Computed values

DFT-r2SCAN predicts that hexagonal RhPd2Pt (space group P63/mmc) has an energy above the ground-state hull of 47 meV atom⁻¹, an atomization energy per atom of 4.81 eV/atom, a D(EF) of 1.25 per eV per atom, an unenhanced Sommerfeld coefficient γ of 11.76 mJ/(mol K²), a mass density of 14.31 g/cm^3 and a spin-orbit-corrected formation energy per atom of 0.022 eV/atom.

DFT-r2SCAN predicts that orthorhombic TiSnBi (space group Fddd) has an energy above the ground-state hull of 43 meV atom⁻¹, an atomization energy per atom of 3.61 eV/atom, a D(EF) of 0.46 per eV per atom, an unenhanced Sommerfeld coefficient γ of 3.27 mJ/(mol K²), a mass density of 8.98 g/cm^3 and a spin-orbit-corrected formation energy per atom of -0.174 eV/atom.

DFT-r2SCAN gives monoclinic TiV6Mo2 (space group C2/m) an energy above the ground-state hull of 26 meV atom⁻¹, an atomization energy per atom of 4.93 eV/atom, a D(EF) of 1.21 per eV per atom, an unenhanced Sommerfeld coefficient γ of 25.56 mJ/(mol K²) and a mass density of 7.09 g/cm^3.

DFT-r2SCAN gives orthorhombic Sc3Cu2Ga9 (space group Immm) an energy above the ground-state hull of 26 meV atom⁻¹, an atomization energy per atom of 3.68 eV/atom, a D(EF) of 0.38 per eV per atom, an unenhanced Sommerfeld coefficient γ of 12.6 mJ/(mol K²) and a mass density of 6.43 g/cm^3.

DFT-r2SCAN predicts that hexagonal ordered La2NBr0.5Cl0.5 (space group P-6m2) has an energy above the ground-state hull of 0.0 meV atom⁻¹, an atomization energy per atom of 5.26 eV/atom, a D(EF) of 0.21 per eV per atom, an unenhanced Sommerfeld coefficient γ of 2.00 mJ/(mol K²) and a mass density of 6.39 g/cm^3.

r2SCAN+rVV10 gives rhombohedral CaHf3TiSe8 (space group R-3m) an energy above the ground-state hull of 16 meV atom⁻¹, an atomization energy per atom of 5.37 eV/atom, a D(EF) of 0.22 per eV per atom, an unenhanced Sommerfeld coefficient γ of 6.6 mJ/(mol K²), a mass density of 6.34 g/cm^3 and a spin-orbit-corrected formation energy per atom of -1.615 eV/atom.

DFT-r2SCAN predicts that Ti3WAl (space group C2/m) has an energy above the ground-state hull of 60 meV atom⁻¹, an atomization energy per atom of 5.32 eV/atom, a D(EF) of 0.84 per eV per atom, an unenhanced Sommerfeld coefficient γ of 9.90 mJ/(mol K²), a mass density of 7.17 g/cm^3 and a spin-orbit-corrected formation energy per atom of -0.186 eV/atom.

DFT-r2SCAN gives Gd2Co7-type La2Co7 an energy above the ground-state hull of 91 meV atom⁻¹, an atomization energy per atom of 4.49 eV/atom, a D(EF) of 0.90 per eV per atom, an unenhanced Sommerfeld coefficient γ of 18.99 mJ/(mol K²) and a mass density of 8.25 g/cm^3.

DFT-r2SCAN gives monoclinic Pa2Fe2Ge2C (space group C2/m) an energy above the ground-state hull of 0.0 meV atom⁻¹, an atomization energy per atom of 5.74 eV/atom, a D(EF) of 0.43 per eV per atom, an unenhanced Sommerfeld coefficient γ of 7.00 mJ/(mol K²), a mass density of 10.61 g/cm^3 and a spin-orbit-corrected formation energy per atom of -0.410 eV/atom.

DFT-r2SCAN predicts that rhombohedral ordered Sr0.25Ca0.75Ag2 (space group R3m) has an energy above the ground-state hull of 53 meV atom⁻¹, an atomization energy per atom of 2.81 eV/atom, a D(EF) of 0.52 per eV per atom, an unenhanced Sommerfeld coefficient γ of 3.69 mJ/(mol K²) and a mass density of 6.56 g/cm^3.

Experimentally, Y (P63/mmc) has a cohesive energy of 422 kJ/mol, or 4.37 eV per atom (sublimation enthalpy), a Sommerfeld coefficient of 8.37 mJ/(mol K²) and a density of 4.472 g/cm³ (293 K). DFT-r2SCAN predicts that rhombohedral yttrium (Y) (space group R-3m) has an energy above the ground-state hull of 17 meV atom⁻¹, an atomization energy per atom of 4.10 eV/atom, a D(EF) of 1.19 per eV per atom, an unenhanced Sommerfeld coefficient γ of 2.80 mJ/(mol K²) and a mass density of 4.40 g/cm^3.

DFT-r2SCAN predicts that tetragonal TiRh2Zn (space group P4/mmm) has an energy above the ground-state hull of 51 meV atom⁻¹, an atomization energy per atom of 5.06 eV/atom, a D(EF) of 0.12 per eV per atom, an unenhanced Sommerfeld coefficient γ of 1.16 mJ/(mol K²) and a mass density of 9.60 g/cm^3.

DFT-r2SCAN gives cubic La4RhAg (space group F-43m) an energy above the ground-state hull of 11 meV atom⁻¹, an atomization energy per atom of 4.40 eV/atom, a D(EF) of 1.03 per eV per atom, an unenhanced Sommerfeld coefficient γ of 14.52 mJ/(mol K²) and a mass density of 7.18 g/cm^3.

DFT-r2SCAN predicts that trigonal La2Pd3PtIn2 (space group P3m1) has an energy above the ground-state hull of 18 meV atom⁻¹, an atomization energy per atom of 4.73 eV/atom, a D(EF) of 0.46 per eV per atom, an unenhanced Sommerfeld coefficient γ of 8.72 mJ/(mol K²), a mass density of 9.60 g/cm^3 and a spin-orbit-corrected formation energy per atom of -0.895 eV/atom.

DFT-r2SCAN gives tetragonal Ca2Rh4AlSi3 (space group P-4m2) an energy above the ground-state hull of 53 meV atom⁻¹, an atomization energy per atom of 5.33 eV/atom, a D(EF) of 0.42 per eV per atom, an unenhanced Sommerfeld coefficient γ of 9.9 mJ/(mol K²) and a mass density of 5.95 g/cm^3.

DFT-r2SCAN predicts that tetragonal La2Rh5As2 (space group P4/mmm) has an energy above the ground-state hull of 55 meV atom⁻¹, an atomization energy per atom of 5.37 eV/atom, a D(EF) of 0.30 per eV per atom, an unenhanced Sommerfeld coefficient γ of 6.48 mJ/(mol K²) and a mass density of 9.47 g/cm^3.